Within a switching path (energies and Berry phases in r2SCAN), the bismuth gallium oxide BiGaO3 (Cm) is found to have an intrinsic coercive field of 30.7 MV/cm. Cs2SnS3 (Cmcm) was studied in a symmetry test for polarity (on r2SCAN+rVV10's structure), where its intrinsic coercive field equals 0.0 MV/cm. K5Ti3O6F5 (P21/m) was studied in a symmetry test for polarity (on r2SCAN+rVV10's structure), where its intrinsic coercive field equals 0.0 MV/cm. Within a switching path (energies and Berry phases in r2SCAN+U), the bismuth nickel iron oxide Bi7Ni2Fe3O18 (P3) is found to have an intrinsic coercive field of 19.5 MV/cm. K2TiTe2Se (Cmc21) was studied in a switching path (energies and Berry phases in r2SCAN+rVV10), where its intrinsic coercive field equals 9.6 MV/cm. Within a switching path (energies and Berry phases in r2SCAN+U), the lithium iron titanium oxide LiFeTi2O6 (R3) is found to have an intrinsic coercive field of 21.1 MV/cm. Within a switching path (energies and Berry phases in r2SCAN), the strontium iron oxide SrFe2O4 (Cm) is found to have an intrinsic coercive field of 2.8 MV/cm.